Calculated properties

tetragonal Zr3Si(110)/orthorhombic Ru5Si3(010)
functional: r2SCAN+rVV10
work of separation: 4.79 J/m²
shortest distance across: 2.48 Å
contact potential: -0.93 eV

tetragonal Mo5Si3(110)/orthorhombic BaMgF4(010)
functional: r2SCAN+rVV10
remark: this method failed a lab check: work of separation
work of separation: 0.524 J/m²

rhombohedral IrF3(01-12)/rhombohedral CdCN2(01-12)
functional: r2SCAN+rVV10
work of separation: 1.48 J/m²
shortest distance across: 2.04 Å
interface dipole: 3.09 eV

Fddd TiSi2(010) on R-3m As(0001)
functional: r2SCAN+rVV10
work of separation: 0.976 J/m²
shortest distance across: 2.47 Å
contact potential: 0.178 eV

TaN-terminated ε-TaN-type TaN(0001) covered by Pb(111)
functional: r2SCAN+rVV10
work of separation: 1.06 J/m²
work of adhesion (at most twice the metal's surface energy): 0.93 J/m²
contact angle: 0 degrees
spacing: 2.53 Å

cubic TiW(111) [bcc (111)]/MAX-phase Zr2InN(0001)
functional: r2SCAN+rVV10
work of separation: 4.22 J/m²
shortest distance across: 2.62 Å
contact potential: -0.273 eV

I-42d AgGaSe2(103) on I-42d CuInSe2(103), fit 2
functional: r2SCAN+rVV10
work of separation: 1.35 J/m²
shortest distance across: 2.40 Å
interface dipole: 0.45 eV

cubic TiRu(111)/corundum-type Mg4Nb2O9(0001)
functional: r2SCAN+rVV10
remark: this method failed a lab check: work of separation
work of separation: 1.66 J/m²

bcc W(111)/cubic Pd13Te3(111)
functional: r2SCAN+rVV10
work of separation: 5.09 J/m²
shortest distance across: 2.64 Å
contact potential: -0.42 eV

cubic BaMoO3(100)/cubic CoSi(100)
functional: r2SCAN+rVV10
work of separation: 2.03 J/m²
shortest distance across: 1.81 Å
contact potential: -1.55 eV

1T'-MoTe2(001)/cubic LaNi2(100)
functional: r2SCAN+rVV10
work of separation: 1.32 J/m²
shortest distance across: 2.47 Å
contact potential: 2.16 eV

Mo2C(111) covered by Pd(111)
functional: r2SCAN+rVV10
work of separation: 3.83 J/m²
work of adhesion (at most twice the metal's surface energy): 3.78 J/m²
contact angle: 0 degrees
spacing: 1.57 Å

monoclinic MgV2O6(001)/hexagonal WSe2(0001)
functional: r2SCAN+rVV10
work of separation: 0.240 J/m²
shortest distance across: 3.13 Å
interface dipole: -0.0218 eV

orthorhombic NiSi(001)/tetragonal Mo5Si3(100)
functional: r2SCAN+rVV10
work of separation: 4.19 J/m²
shortest distance across: 2.42 Å
contact potential: 0.44 eV

orthorhombic Cs2Se3(010)/tetragonal BaTiO3(100)
functional: r2SCAN+rVV10
work of separation: 0.69 J/m²
shortest distance across: 2.78 Å
interface dipole: -2.09 eV

rock-salt TbTe(100)/cubic TaN(100), fit 2
functional: r2SCAN+rVV10
work of separation: 1.17 J/m²
shortest distance across: 2.29 Å
contact potential: 0.153 eV

rhombohedral CaPdF6(01-12)/TiO2(101) (I41/amd)
functional: r2SCAN+rVV10
work of separation: 0.650 J/m²
shortest distance across: 2.19 Å
interface dipole: 0.668 eV

tetragonal MnPd(110)/tetragonal VNi3(101)
functional: r2SCAN+rVV10
work of separation: 4.10 J/m²
shortest distance across: 2.27 Å
contact potential: -0.418 eV

fcc Pb(111)/trigonal GaPO4(0001), fit 3
functional: r2SCAN+rVV10
remark: this method failed a lab check: work of separation
work of separation: 1.06 J/m²

hexagonal Mg(0001)/cubic BaS(100)
functional: r2SCAN+rVV10
remark: this method failed a lab check: work of separation
work of separation: 0.463 J/m²

orthorhombic PdGe(101)/bcc V(111)
functional: r2SCAN+rVV10
work of separation: 4.29 J/m²
shortest distance across: 2.49 Å
contact potential: 0.987 eV

C-terminated WC(0001) covered by TiN(001)
functional: r2SCAN+rVV10
work of separation: 4.24 J/m²
work of adhesion (at most twice the metal's surface energy): 3.56 J/m²
contact angle: 0 degrees
spacing: 1.91 Å

cubic CaS(100)/α-Ge3N4(10-10), fit 2
functional: r2SCAN+rVV10
work of separation: 1.21 J/m²
shortest distance across: 2.19 Å
interface dipole: -0.872 eV

Immm K2PtS2(011) on Fd-3m Ge(111)
functional: r2SCAN+rVV10
work of separation: 0.580 J/m²
shortest distance across: 2.52 Å
interface dipole: -2.97 eV